BaPdPtIn2 in No. 129 | r2SCAN | ρλ along the worst axis 41.7 ×10⁻¹⁶ Ω m²
Rb2I2BrCl in Cm, +2.25% shear strain between [001] and [010] | HSE06 | calculated minimum direct energy gap 3.014 eV
Al5C3N (0001) on top of Ge2ON2 (100) | r²SCAN+rVV10 with HSE06 band edges | valence band lineup (film measured from the substrate) 1.81 eV | conduction band lineup (film measured from the substrate) -0.347 eV
K3CuZn2F9 in No. 12 | r2SCAN | E(VB) − E(VB−1) in the spin channel of the valence-band maximum 0.58 eV